crystal, symmetry, system, method, remark, result
barium azide (Ba(N₃)₂), "P2₁/m, No. 11", "S substituting for N (SN), 2e Wyckoff site, (x, y, z) = (0.78, 0.25, 0.58)", r2SCAN with HSE06 band edges, further charges may be stable, number of unpaired electrons (q = +1) 0.00; number of unpaired electrons (q = 0) 1; number of unpaired electrons (q = -1) 0.00
15R-silicon carbide, -, holes, r2SCAN + spin-orbit coupling, -, maximum PF/τ at 300 K 13 ×10¹⁰ W/(m K² s); maximum PF/τ at 600 K 33 ×10¹⁰ W/(m K² s); maximum PF/τ at 900 K 54 ×10¹⁰ W/(m K² s)
Bi₃ScSe₃Te₃, "R3m, No. 160", -, r2SCAN+rVV10, -, E_f -0.6 eV per atom
Hf₂ZrNbS₈, "Pm, No. 6", "sheet, 1 ML", rVV10, -, cleavage energy E_cl 0.4 J/m2
a-Te₀.₃₃₃₃O₀.₆₆₆₇, -, "N at an interstitial site (Nᵢ), site mean, ε_F = ε_VBM, chemical potential taken from the total energy of the N₂ molecule", DFT (r2SCAN), the same calculation in HSE06 failed its lab check; a learned potential made the glass, E_f (q = +1) 1.64 eV; E_f (q = 0) 2.95 eV; E_f (q = -1) 4.31 eV; E_f (q = -2) 6.37 eV; E_f (q = -3) 7.10 eV
Ag4HgGe2S7, Cc, -, r2SCAN + spin-orbit coupling, "The undoped crystal's own electrons and holes change the coefficient by 10 μV/K or more up to 10¹⁹ per cm³ at 900 K, and the second set's often at heavier doping and lower temperature too. Those values, of which some even have their sign reversed, hang on the gap, and on giving electrons and holes the same relaxation time. r2SCAN usually makes a gap too narrow. HSE06 gives these bands a gap of 1.62 eV", relaxation-time-normalized electrical conductivity of the undoped crystal at 600 K 0.00092 ×10¹⁸ per Ω m s; relaxation-time-normalized electrical conductivity of the undoped crystal at 900 K 0.032 ×10¹⁸ per Ω m s
Ti3Ru2Sn3, P-62m, -, DFT (r2SCAN), -, distance between the nearest titanium and ruthenium atoms 2.71 Å; distance between the nearest ruthenium and tin atoms 2.77 Å
HfPtSe₄, "P1̄, No. 2", -, rev-vdW-DF2, -, atomic volume 24 Å^3/atom
NiMnTe₆, "R3̄, No. 148", -, DFT (r2SCAN), -, plasma frequency 2.84 eV; rms electron group velocity at E_F 3.75 ×10⁵ m/s; ρ_0 × λ 24.9 ×10⁻¹⁶ Ω m²; smallest principal plasma frequency 2.67 eV; ħω_p (max) 3.15 eV; best-axis ρλ 21.2 ×10⁻¹⁶ Ω m²
CaAu₂F₁₂, "P4̄m2, No. 115", -, hybrid DFT (HSE06), -, calculated smallest direct gap 3.79 eV; calculated E_gap with SO coupling 3.70 eV; calculated smallest same-k valence-to-conduction gap with SOC 3.80 eV
NiSi, P4/nmm, on the lattice of PdSi, DFT-PBEsol, -, wavenumber of the lowest-lying optical phonon at the Brillouin zone centre (negative if imaginary) 120.3 1/cm
"CdSe/Zn₀.₀₆₂₅Cd₀.₁₈₇₅Mg₀.₇₅Se interface, strained to Zn₀.₁₂₅Cd₀.₈₇₅Se (001)", -, -, HSE06 + spin-orbit coupling, -, CBO (Zn₀.₀₆₂₅Cd₀.₁₈₇₅Mg₀.₇₅Se relative to CdSe) 0.925 eV; VBO (CdSe relative to Zn₀.₀₆₂₅Cd₀.₁₈₇₅Mg₀.₇₅Se) 0.529 eV; calculated band gap of CdSe 1.37 eV; calculated band gap of Zn₀.₀₆₂₅Cd₀.₁₈₇₅Mg₀.₇₅Se 2.83 eV